| Crystal | Symmetry | Theory | Remark | Result |
|---|---|---|---|---|
| ZrWTe4 | Pc | PBE | - | unit cell volume 339.4 Å³; number of atoms in the cell 12; volume per atom 28.29 Å³ |
| W2GaC | P63/mmc | AM05 | - | unit cell volume 103.9 Å³; number of atoms in the cell 8 |
| Ti2MoAl5 | Pmm2 | PET-OMAD-S (machine-learned potential) | - | cell volume V 122.4 Å³; number of atoms in the cell 8; volume per atom 15.30 Å³ |
| Zr4Pt3NiGe4 | R3m | MACE-MPA-0 (machine-learned potential) | - | cell volume (hexagonal axes) 690.7 Å³; number of formula units Z 3 |
| trigonal Li2ReI6 | P-31m | rVV10 | not the ground state | volume of the conventional unit cell (9 atoms) 295.3 Å³ |
| hexagonal KNbSe2 | P63/mmc | PBE | - | unit cell volume 186.1 Å³; number of atoms in the cell 8 |
| cubic Ag4Ir6O19 | I23 | r2SCAN | - | unit cell volume 763.9 Å³; number of atoms in the cell 58 |
| tetragonal Li5PS | P4/mmm | vdW-DF-cx | - | volume of the unit cell 99.81 Å³; number of atoms in the cell 7 |
| Y4MnSe7 | Cm | r2SCAN+rVV10 | - | cell volume (24 atoms) 594.5 Å³ |
| tetragonal NiRu | P4/mmm | PET-OMat-S (machine-learned potential) | - | unit cell volume (2 atoms) 24.67 Å³ |
| Ta4SnC2S | P-6m2 | PBEsol | - | volume of the unit cell 115.1 Å³; number of formula units Z 1 |
| orthorhombic K2PdS2 | Pbam | r2SCAN | - | cell volume V 244.3 Å³; number of atoms in the cell 10 |
| YVB4 | Pmmm | PBEsol | - | unit cell volume 57.97 Å³; number of formula units Z 1 |
| GdIn3 | Pm-3m | PBE | - | unit cell volume (Z = 1) 102.4 Å³ |
| Hf2V2TiN5 | Immm | PBEsol | - | volume of the conventional unit cell (Z = 2) 199.8 Å³; volume per atom 9.989 Å³ |
| AlB2-type NbB2 | - | revPBE | - | cell volume V (3 atoms) 28.00 Å³ |